r²SCAN gives Zn$_2$SnSiBi$_4$ in I$\bar{4}$ a crystallographic density D$_x$ of 7.087 g cm⁻³, a mean nearest-neighbour distance of 2.739 Å, a lattice parameter along the a axis of 6.392 Å, a unit cell dimension c of 12.77 Å and a mean Bi-site bond distance (CN = 4) of 2.770 Å.
r²SCAN gives MnRuCu3As in Pmc21 a crystallographic density D$_x$ of 8.85 g cm⁻³, a formation energy ΔE$_{cp}$ relative to the most competing phases of 49 meV/atom, a cohesive energy E$_c$ of 4.16 eV/atom and an electronic density of states at the Fermi level N(E$_F$) of 0.28 per eV per atom.